Simulation summary

Crystal	Space group	Theory	Result
CsInIBr	Pm	r²SCAN+rVV10	convex hull distance ΔE_hull 83 meV atom⁻¹; E_coh 2.80 eV atom⁻¹; mass per unit volume 4.39 g/cm³; formation energy per atom including spin-orbit coupling -1.199 eV atom⁻¹
K2BiPuO6	Fm-3m	r²SCAN	convex hull distance ΔE_hull 2 meV atom⁻¹; E_coh 4.50 eV atom⁻¹; mass per unit volume 6.53 g/cm³; formation energy per atom including spin-orbit coupling -2.082 eV atom⁻¹
SrInPuCl6	P-31c	r²SCAN+U	convex hull distance ΔE_hull 53 meV atom⁻¹; mass per unit volume 3.53 g/cm³
Ni(O2)2F2	Pca21	r²SCAN+rVV10	convex hull distance ΔE_hull 130 meV atom⁻¹; E_coh 3.47 eV atom⁻¹; mass per unit volume 2.99 g/cm³